r2SCAN meta-GGA predicts that Rh$_{4}$PdZn$_{5}$ [P4/mmm] has a unscreened plasma energy of free electrons of 6.17 eV, a least unscreened plasma energy over polarisations of 5.37 eV, a lowest plasmon of 19.13 eV, a plasmonic quality −ε1/ε2 at 633 nm of 0.09, a sunlight absorbed by an opaque piece of 37 % and a daylight through a 10 nm film of 29 %. r2SCAN meta-GGA gives Hf2Zn2Ga [Cmmm] a unscreened plasma energy of free electrons of 3.62 eV, a least unscreened plasma energy over polarisations of 3.26 eV, a lowest plasmon of 16.33 eV, a sunlight absorbed by an opaque piece of 45 %, a daylight through a 10 nm film of 25 % and a width of hyperbolic range of 0.00 eV. r2SCAN meta-GGA predicts that Ba$_{2}$PtAu [Fm$\bar{3}$m] has a unscreened plasma energy of free electrons of 4.72 eV, a lowest plasmon of 9.00 eV, an interband onset of 0.85 eV, a sunlight absorbed by an opaque piece of 55 %, a daylight through a 10 nm film of 32 % and a mean interband ε2 from 800 to 2500 nm of 2.2. r2SCAN meta-GGA gives ZrCoRhAl [F$\bar{4}$3m] a unscreened plasma energy of free electrons of 3.35 eV, a lowest plasmon of 15.62 eV, a sunlight absorbed by an opaque piece of 52 %, a daylight through a 10 nm film of 23 % and a mean interband ε2 from 800 to 2500 nm of 20. r2SCAN meta-GGA predicts that BaPdAg2Ga4 [R-3m] has a unscreened plasma energy of free electrons of 5.14 eV, a least unscreened plasma energy over polarisations of 2.07 eV, a lowest plasmon of 11.48 eV, a plasmonic quality −ε1/ε2 at 633 nm of 0.25, a sunlight absorbed by an opaque piece of 36 % and a daylight through a 10 nm film of 28 %. r2SCAN meta-GGA gives Ca$_{2}$Ir$_{2}$Ga$_{3}$ [C2/m] a unscreened plasma energy of free electrons of 3.62 eV, a least unscreened plasma energy over polarisations of 2.66 eV, a lowest plasmon of 14.26 eV, a plasmonic quality −ε1/ε2 at 633 nm of 0.30, a sunlight absorbed by an opaque piece of 46 % and a daylight through a 10 nm film of 38 %. r2SCAN meta-GGA predicts that Ni$_{5}$Ga$_{3}$Sn$_{2}$ [Cmcm] has a unscreened plasma energy of free electrons of 4.62 eV, a least unscreened plasma energy over polarisations of 3.80 eV, a lowest plasmon of 16.07 eV, a sunlight absorbed by an opaque piece of 43 %, a daylight through a 10 nm film of 32 % and a width of hyperbolic range of 0.00 eV. r²SCAN+rVV10 gives Ca$_{2}$Sn$_{2}$As$_{3}$ [C2/m] a unscreened plasma energy of free electrons of 2.80 eV, a least unscreened plasma energy over polarisations of 1.59 eV, a lowest plasmon of 0.82 eV, an interband onset of 0.42 eV, a width of clear window above plasmon of 0.00 eV and a sunlight absorbed by an opaque piece of 61 %. r2SCAN meta-GGA gives Y$_{3}$MgRhIr$_{2}$In$_{2}$ [Amm2] a unscreened plasma energy of free electrons of 3.07 eV, a least unscreened plasma energy over polarisations of 2.60 eV, a lowest plasmon of 13.79 eV, a plasmonic quality −ε1/ε2 at 633 nm of 0.05, a sunlight absorbed by an opaque piece of 41 % and a daylight through a 10 nm film of 25 %. r2SCAN meta-GGA gives Ni2IrSb6 [P-31m] a unscreened plasma energy of free electrons of 3.15 eV, a least unscreened plasma energy over polarisations of 2.54 eV, a lowest plasmon of 16.87 eV, a sunlight absorbed by an opaque piece of 41 %, a daylight through a 10 nm film of 9 % and a width of hyperbolic range of 0.00 eV. r2SCAN meta-GGA gives HfCrFe [Imma] a unscreened plasma energy of free electrons of 3.64 eV, a lowest plasmon of 18.65 eV, a sunlight absorbed by an opaque piece of 41 %, a daylight through a 10 nm film of 16 % and a mean interband ε2 from 800 to 2500 nm of 35. r2SCAN meta-GGA predicts that Pd$_{2}$Au$_{2}$Zn$_{3}$ [C2/m] has a unscreened plasma energy of free electrons of 6.82 eV, a least unscreened plasma energy over polarisations of 6.25 eV, a plasmonic quality −ε1/ε2 at 633 nm of 0.89, a sunlight absorbed by an opaque piece of 29 %, a daylight through a 10 nm film of 35 % and a width of hyperbolic range of 0.00 eV. r2SCAN meta-GGA gives Y$_{3}$Cu$_{2}$B$_{2}$N$_{3}$ [I4/mmm] a unscreened plasma energy of free electrons of 4.63 eV, a least unscreened plasma energy over polarisations of 2.33 eV, a lowest plasmon of 14.14 eV, a sunlight absorbed by an opaque piece of 50 %, a daylight through a 10 nm film of 68 % and a width of hyperbolic range of 0.55 eV. r2SCAN meta-GGA gives LaMg$_{2}$Ge$_{2}$ [P4/mmm] a unscreened plasma energy of free electrons of 3.93 eV, a least unscreened plasma energy over polarisations of 3.27 eV, a lowest plasmon of 13.78 eV, a sunlight absorbed by an opaque piece of 47 %, a daylight through a 10 nm film of 21 % and a width of hyperbolic range of 0.00 eV. r2SCAN meta-GGA predicts that Nb$_{14}$ZnSn [P4/mmm] has a unscreened plasma energy of free electrons of 4.33 eV, a least unscreened plasma energy over polarisations of 4.25 eV, a lowest plasmon of 20.45 eV, a plasmonic quality −ε1/ε2 at 633 nm of 0.31, a sunlight absorbed by an opaque piece of 34 % and a daylight through a 10 nm film of 19 %. r2SCAN meta-GGA predicts that Cu8Zn [I4/mmm] has a unscreened plasma energy of free electrons of 8.46 eV, a least unscreened plasma energy over polarisations of 8.28 eV, a lowest plasmon of 10.39 eV, a plasmonic quality −ε1/ε2 at 633 nm of 2.4, a sunlight absorbed by an opaque piece of 17 % and a daylight through a 10 nm film of 44 %. r2SCAN meta-GGA gives Pd5Bi2Sb2 [C2/m] a unscreened plasma energy of free electrons of 4.79 eV, a least unscreened plasma energy over polarisations of 4.39 eV, a lowest plasmon of 10.48 eV, a plasmonic quality −ε1/ε2 at 633 nm of 0.37, a sunlight absorbed by an opaque piece of 34 % and a daylight through a 10 nm film of 23 %. r2SCAN meta-GGA predicts that CoIrGaAl [F$\bar{4}$3m] has a unscreened plasma energy of free electrons of 4.60 eV, a lowest plasmon of 20.48 eV, a plasmonic quality −ε1/ε2 at 633 nm of 0.17, a sunlight absorbed by an opaque piece of 45 %, a daylight through a 10 nm film of 27 % and a mean interband ε2 from 800 to 2500 nm of 22. r2SCAN meta-GGA gives Mg$_{2}$Zn$_{15}$Al$_{2}$ [R$\bar{3}$m] a unscreened plasma energy of free electrons of 5.55 eV, a lowest plasmon of 12.47 eV, a plasmonic quality −ε1/ε2 at 633 nm of 0.73, a sunlight absorbed by an opaque piece of 21 %, a daylight through a 10 nm film of 9 % and a width of hyperbolic range of 0.00 eV. r2SCAN meta-GGA gives Ta$_{2}$NbW [Fm$\bar{3}$m] a unscreened plasma energy of free electrons of 8.36 eV, a lowest plasmon of 23.22 eV, a plasmonic quality −ε1/ε2 at 633 nm of 0.15, a sunlight absorbed by an opaque piece of 34 %, a daylight through a 10 nm film of 29 % and a mean interband ε2 from 800 to 2500 nm of 11. r2SCAN meta-GGA gives Ca$_{2}$Mg$_{3}$Al [R$\bar{3}$m] a unscreened plasma energy of free electrons of 4.78 eV, a least unscreened plasma energy over polarisations of 4.46 eV, a lowest plasmon of 10.78 eV, a plasmonic quality −ε1/ε2 at 633 nm of 1.5, a sunlight absorbed by an opaque piece of 25 % and a daylight through a 10 nm film of 41 %. r2SCAN meta-GGA gives HgPtO$_{2}$ [R$\bar{3}$m] a unscreened plasma energy of free electrons of 1.81 eV, a least unscreened plasma energy over polarisations of 1.17 eV, a lowest plasmon of 8.61 eV, a plasmonic quality −ε1/ε2 at 633 nm of 0.12, a sunlight absorbed by an opaque piece of 58 % and a daylight through a 10 nm film of 56 %. r2SCAN meta-GGA predicts that CsCl-type ScZn has a unscreened plasma energy of free electrons of 4.76 eV, a lowest plasmon of 13.42 eV, a sunlight absorbed by an opaque piece of 49 %, a daylight through a 10 nm film of 29 % and a mean interband ε2 from 800 to 2500 nm of 8.6. r2SCAN meta-GGA gives Y$_{3}$Zn$_{2}$Al [P4/mmm] a unscreened plasma energy of free electrons of 3.59 eV, a least unscreened plasma energy over polarisations of 3.38 eV, a lowest plasmon of 12.98 eV, a sunlight absorbed by an opaque piece of 46 %, a daylight through a 10 nm film of 22 % and a width of hyperbolic range of 0.00 eV. r2SCAN meta-GGA gives Pt$_{2}$AsO$_{6}$ [P4$_{2}$/mnm] a unscreened plasma energy of free electrons of 2.67 eV, a least unscreened plasma energy over polarisations of 1.31 eV, a sunlight absorbed by an opaque piece of 66 %, a daylight through a 10 nm film of 66 %, a width of hyperbolic range of 0.42 eV and a mean interband ε2 from 800 to 2500 nm of 8.6. r2SCAN meta-GGA gives MgSn5 [C2/m] a unscreened plasma energy of free electrons of 8.31 eV, a least unscreened plasma energy over polarisations of 7.11 eV, a lowest plasmon of 13.23 eV, a plasmonic quality −ε1/ε2 at 633 nm of 1.7, a sunlight absorbed by an opaque piece of 13 % and a daylight through a 10 nm film of 11 %. r2SCAN meta-GGA predicts that marcasite-type CoAs$_{2}$ has a unscreened plasma energy of free electrons of 3.15 eV, a least unscreened plasma energy over polarisations of 2.20 eV, a lowest plasmon of 0.92 eV, a width of clear window above plasmon of 0.04 eV, a sunlight absorbed by an opaque piece of 53 % and a daylight through a 10 nm film of 22 %. r2SCAN meta-GGA predicts that TiWRe [Cmcm] has a unscreened plasma energy of free electrons of 5.60 eV, a least unscreened plasma energy over polarisations of 4.34 eV, a sunlight absorbed by an opaque piece of 42 %, a daylight through a 10 nm film of 15 %, a width of hyperbolic range of 0.00 eV and a mean interband ε2 from 800 to 2500 nm of 25. r2SCAN meta-GGA predicts that TiNb5Ru10B4 [P4/m] has a unscreened plasma energy of free electrons of 2.78 eV, a least unscreened plasma energy over polarisations of 1.48 eV, a lowest plasmon of 22.99 eV, a sunlight absorbed by an opaque piece of 44 %, a daylight through a 10 nm film of 10 % and a width of hyperbolic range of 0.00 eV. r2SCAN meta-GGA gives LaY$_{3}$Mg$_{2}$ [P4/mmm] a unscreened plasma energy of free electrons of 3.00 eV, a least unscreened plasma energy over polarisations of 2.41 eV, a lowest plasmon of 11.27 eV, a plasmonic quality −ε1/ε2 at 633 nm of 0.20, a sunlight absorbed by an opaque piece of 39 % and a daylight through a 10 nm film of 25 %. r2SCAN meta-GGA gives CuZn$_{4}$Ga [I4/mcm] a unscreened plasma energy of free electrons of 6.68 eV, a least unscreened plasma energy over polarisations of 6.38 eV, a lowest plasmon of 12.74 eV, a plasmonic quality −ε1/ε2 at 633 nm of 0.78, a sunlight absorbed by an opaque piece of 22 % and a daylight through a 10 nm film of 13 %. r2SCAN meta-GGA gives PtRh$_{5}$Te$_{8}$ [F$\bar{4}$3m] a unscreened plasma energy of free electrons of 2.31 eV, a lowest plasmon of 17.85 eV, a sunlight absorbed by an opaque piece of 48 %, a daylight through a 10 nm film of 26 % and a mean interband ε2 from 800 to 2500 nm of 28.